DFT results

Crystal & Symmetry & Case & Functional & Remark & Result & lab value \\
\hline
(001) Cs1 La1 Te4 surface & P4/nbm & - & r2SCAN+rVV10 & - & surface formation energy 0.33 J/m^2 & - \\
ZnSiP & C2/m & - & r²SCAN & - & Zn 3d electron count per atom (filled states) 10; barycentre of the filled part of the Zn 3d band referenced to the Fermi energy -7.83 eV; Si 3p electron count per atom (filled states) 2.7; barycentre of the filled part of the Si 3p band referenced to the Fermi energy -4.78 eV; P 3p electron count per atom (filled states) 4.4; barycentre of the filled part of the P 3p band referenced to the Fermi energy -3.84 eV & - \\
ordered Cd$_{0.125}$Hg$_{0.875}$Te & C2/m & under 0.5 GPa & PET-MAD-S 1.6 (machine-learned potential) & - & volume 29.5 Å^3/atom & - \\
Ga2 O7 Si2 & C2/m & - & GW (G0W0@PBEsol) & - & calculated E$_{g}$ (direct) 6.034 eV & - \\
Ti2TaGe6 & C222 & - & r²SCAN & - & mean ε2 over 800–2500 nm (interband only, no Drude term) 30 & - \\
SrLaAgTe2S & Cmcm & - & r2SCAN+rVV10 & - & dE_g/dP -60.2 meV/GPa; calculated hydrostatic deformation potential of the gap (dE_g/dlnV) 2.80 eV; calculated logarithmic volume derivative of the minimum direct bandgap 1.58 eV; hydrostatic bulk modulus 46.6 GPa & - \\
hexagonal CdS (10$\bar{1}$0)/tetragonal LaSF (001) junction & - & - & r2SCAN+rVV10 & - & ideal work of separation (W$_{sep}$) 0.549 J/m^2; shortest nearest-neighbor distance across the interface 2.67 angstrom; interfacial dipole energy 0.415 eV & - \\
Bi1 In1 S3 & Pnma & S$_{In}$ center & HSE06 & further charges may be stable & E(+1/-1) - E$_{VBM}$ 1.36 eV; E$_{CBM}$ - E(+1/-1) 0.81 eV & - \\
Bi1 Cl12 Cs4 Sb1 & I4$_{1}$/amd & T = 300 K & r2SCAN+rVV10 & - & frequency ω at which the normalized cumulative κ$_{L}$ of 100 nm grains reaches 50% 21 cm^-1; frequency ω at which the normalized cumulative κ$_{L}$ of 100 nm grains reaches 90% 49 cm^-1 & - \\
Hf1 K4 Np3 S8 & R$\bar{3}$m & - & r2SCAN+rVV10 & - & maximum spin moment within an atomic sphere 3.66 Bohr magnetons & - \\
Ag3 F8 Rh1 & C222 & - & r²SCAN & - & shear modulus 9.0 GPa; Young's modulus 24.6 GPa; Poisson ratio 0.37; crystallographic density D$_{x}$ 4.83 g cm⁻³; hydrostatic bulk modulus 27.2 GPa; universal anisotropy 2.8 & - \\
SiO$_{2}$-MgO-B$_{2}$O$_{3}$ glass (molar ratio 67.4:25.7:7) & - & - & r2SCAN+rVV10 & a learned potential made the glass & specific heat capacity in the harmonic approximation at 100 K 0.282 J g⁻¹ K⁻¹; specific heat capacity in the harmonic approximation at 150 K 0.444 J g⁻¹ K⁻¹; specific heat capacity in the harmonic approximation at 200 K 0.579 J g⁻¹ K⁻¹; specific heat capacity in the harmonic approximation at 250 K 0.691 J g⁻¹ K⁻¹; specific heat capacity in the harmonic approximation at room temperature 0.784 J g⁻¹ K⁻¹; specific heat capacity in the harmonic approximation at 400 K 0.924 J g⁻¹ K⁻¹ & - \\
Fe2 Ni3 Pd2 & C2/m & - & r²SCAN & - & ρλ product along the least favorable axis 14.6 ×10⁻¹⁶ Ω m²; charge-current spin polarization P$_{j}$ 73 % & - \\
HfP2O6F2 & P-3m1 & - & r2SCAN+rVV10 & - & electron mass m* in the basal (ab) plane 0.70 m₀; effective mass of electrons along the crystallographic c axis 9.0 m₀ & - \\
Ca2 Lu1 Se3 & P$\bar{3}$m1 & - & r²SCAN & - & VLT (10 nm film) 92 %; spectral width of the hyperbolic regime 0.43 eV; mean ε2 over 800–2500 nm (interband only, no Drude term) 6.4 & - \\
Ag1 Bi1 Br6 Cs1 & C2 & - & r2SCAN+rVV10 & - & zz component of the Bi electric-field-gradient tensor in its principal axis system 13.0 ×10²¹ V/m²; asymmetry parameter η of the Bi EFG tensor 0.75; magnitude of the Bi quadrupole coupling constant 133 MHz; maximum bismuth nuclear quadrupole resonance (NQR) frequency 21.1 MHz & - \\
monolayer PtTe2 on VTe2 & - & - & r2SCAN+rVV10 with HSE06 band edges & this method failed a lab check: a barrier's change between two contacts, against spectra & n-type barrier height 0.678 eV; p-type barrier height -0.027 eV & - \\
Ba2MgS3 & P-3m1 & - & PBEsol & - & elastic constant C$_{13}$ 39.43 GPa; elastic constant C$_{33}$ 89.10 GPa; elastic constant C$_{44}$ 34.49 GPa; Voigt-Reuss-Hill Poisson ratio ν$_{VRH}$ 0.314; longitudinal sound speed in the polycrystalline material 4.486 km/s; isotropic aggregate V$_{S}$ 2.337 km/s & - \\
Ag1 Cl3 Mg1 & R$\bar{3}$ & +4.5% equibiaxial strain in (0001), other strain components zero & HSE06+BSE & - & E$_{b}$ (lowest direct exciton) 0.774 eV; energy of the lowest optically active exciton 3.896 eV; BSE refractive index at 589 nm 1.921 & - \\
Hf$_{0.625}$Zr$_{0.375}$O$_{2}$ & Pbca & statistically disordered mixed crystal & r²SCAN & - & mixing enthalpy 0.4 meV atom⁻¹; regular-solution coefficient of the mixing energy 0.005 eV per shared site; crystallographic density D$_{x}$ 8.83 g cm⁻³; relative volume deviation from Vegard's law 0.0 % & - \\
Ba1 Mn1 O6 Rh1 & P312 & - & r²SCAN & - & root-mean-square displacement of Ba along one axis at 0 K 0.040 angstrom; root-mean-square displacement of Mn along one axis at 0 K 0.038 angstrom; root-mean-square displacement of Rh along one axis at 0 K 0.033 angstrom; root-mean-square displacement of O along one axis at 0 K 0.059 angstrom & - \\
Ca1 Ge2 Ir1 Pt1 & P4/nmm & - & SevenNet-0 (machine-learned potential) & - & ΔE$_{f}$ -0.74 eV per atom & - \\
Au1 Cu6 Ge1 & P$\bar{6}$m2 & - & r²SCAN & - & Ge 4p electron count per atom (filled states) 3.4; barycentre of the filled part of the Ge 4p band referenced to the Fermi energy -4.22 eV & - \\
tungsten oxytribromide & C2/m & - & rev-vdW-DF2 & - & ΔE$_{f}$ -1.17 eV per atom & WOBr3 (phase not stated): formation enthalpy -527 kJ/mol (single crystal) \\